{"compound": "fcc Co (111)/MnTe (10-12) interface", "method": "r²SCAN+rVV10", "remark": "this method failed a lab check: work of separation", "work of separation [J/m²]": 1.78}
{"compound": "BaPdS2 (110)/SrSb2O6 (11-20) interface", "method": "r²SCAN+rVV10", "work of separation [J/m²]": 0.727, "shortest nearest-neighbor distance across the interface [Å]": 2.49, "interfacial dipole [eV]": -1.91}
{"compound": "I4/mmm TiH2(112) on P42/mnm TiO2(100)", "method": "r²SCAN+rVV10", "remark": "this method failed a lab check: work of separation", "work of separation [J/m²]": 2.25}
{"compound": "CsS (011)/Ge (110) interface", "method": "r²SCAN+rVV10", "work of separation [J/m²]": 0.441, "shortest nearest-neighbor distance across the interface [Å]": 2.61, "interfacial dipole [eV]": -2.18}
{"compound": "Nb3Au (100)/YB2 (10-11) interface", "method": "r²SCAN+rVV10", "work of separation [J/m²]": 3.37, "shortest nearest-neighbor distance across the interface [Å]": 2.26, "work function of the film minus that of the substrate [eV]": 1.25}
{"compound": "Fm-3m TiC(100) on C2/m As2Te3(001)", "method": "r²SCAN+rVV10", "remark": "this method failed a lab check: work of separation", "work of separation [J/m²]": 0.56}
{"compound": "InAs (110)/BAs (110) interface", "method": "r²SCAN+rVV10", "work of separation [J/m²]": 1.25, "shortest nearest-neighbor distance across the interface [Å]": 2.07, "interfacial dipole [eV]": -0.931}
{"compound": "R-3m Ba2NF(0001) on P63/mmc MoTe2(0001)", "method": "r²SCAN+rVV10", "work of separation [J/m²]": 0.400, "shortest nearest-neighbor distance across the interface [Å]": 3.02}
{"compound": "rhombohedral Al2O3 (01-12)/InGaZnO4 (11-20) interface", "method": "r²SCAN+rVV10", "work of separation [J/m²]": 1.53, "shortest nearest-neighbor distance across the interface [Å]": 1.78, "interfacial dipole [eV]": 0.310}
{"compound": "film of Ir (001) on Sc2Si2O7 (110)", "method": "r²SCAN+rVV10", "remark": "this method failed a lab check: a work of adhesion's change between two substrates", "work of separation [J/m²]": 1.24, "metal–substrate work of adhesion Wa (not exceeding 2σ_metal) [J/m²]": 1.24, "Young contact angle θY [°]": 131}
{"compound": "C2/m In2Ge2O7(010) on C2/m Y2Si2O7(010), fit 2", "method": "r²SCAN+rVV10", "work of separation [J/m²]": 2.95, "shortest nearest-neighbor distance across the interface [Å]": 2.15, "interfacial dipole [eV]": 1.53}
{"compound": "film of Pb (001) on LiF (110)", "method": "r²SCAN+rVV10", "remark": "this method failed a lab check: a work of adhesion's change between two substrates", "work of separation [J/m²]": 0.28, "metal–substrate work of adhesion Wa (not exceeding 2σ_metal) [J/m²]": 0.28, "Young contact angle θY [°]": 113}
{"compound": "Ti2AlC (0001)/RbSmO2 (10-14) interface, coincidence cell 2", "method": "r²SCAN+rVV10", "remark": "this method failed a lab check: work of separation", "work of separation [J/m²]": 1.63}
{"compound": "Pm-3m NiAl(110) on P-62m Pd2Si(10-10)", "method": "r²SCAN+rVV10", "work of separation [J/m²]": 3.08, "shortest nearest-neighbor distance across the interface [Å]": 2.31, "work function of the film minus that of the substrate [eV]": 0.14}
{"compound": "SrGeO3 (11-1)/Bi2O2Te (112) interface", "method": "r²SCAN+rVV10", "work of separation [J/m²]": 0.60, "shortest nearest-neighbor distance across the interface [Å]": 2.28, "interfacial dipole [eV]": -0.12}
{"compound": "PtCoO2 (01-12)/Ge (110) interface", "method": "r²SCAN+rVV10", "remark": "this method failed a lab check: work of separation", "work of separation [J/m²]": 1.72}
{"compound": "F-43m ZnSe(100) on P4/nmm Ba2OTe(001)", "method": "r²SCAN+rVV10", "work of separation [J/m²]": 0.537, "shortest nearest-neighbor distance across the interface [Å]": 2.66, "interfacial dipole [eV]": 1.79}
{"compound": "WS2 (0001)/AlP (110) interface", "method": "r²SCAN+rVV10", "work of separation [J/m²]": 0.26, "shortest nearest-neighbor distance across the interface [Å]": 3.41, "interfacial dipole [eV]": -0.03}
{"compound": "Pnma GeSe(100) on C2/c SrAl4O7(100)", "method": "r²SCAN+rVV10", "work of separation [J/m²]": 0.53, "shortest nearest-neighbor distance across the interface [Å]": 1.86, "interfacial dipole [eV]": 1.87}
{"compound": "K2PtS2 (001)/BaHCl (001) interface", "method": "r²SCAN+rVV10", "work of separation [J/m²]": 0.23, "shortest nearest-neighbor distance across the interface [Å]": 3.12, "interfacial dipole [eV]": -0.51}
{"compound": "LaSe (100)/Ca3PN (100) interface", "method": "r²SCAN+rVV10", "remark": "this method failed a lab check: work of separation", "work of separation [J/m²]": 1.04}
{"compound": "I-42m Cu2CdGeTe4(110) on P21/m TiS3(001)", "method": "r²SCAN+rVV10", "work of separation [J/m²]": 0.31, "shortest nearest-neighbor distance across the interface [Å]": 2.24, "interfacial dipole [eV]": -0.17}
{"compound": "Au (111)/BaF2 (111) interface", "method": "r²SCAN+rVV10", "remark": "this method failed a lab check: work of separation", "work of separation [J/m²]": 0.452}
{"compound": "Bi2Te3 (0001)/AlNbO4 (20-1) interface", "method": "r²SCAN+rVV10", "work of separation [J/m²]": 0.25, "shortest nearest-neighbor distance across the interface [Å]": 3.07, "interfacial dipole [eV]": -0.50}